In3AsS2 (Immm) | r2SCANh | unit cell volume (12 atoms): 268.2 Å³ | volume per atom: 22.35 Å³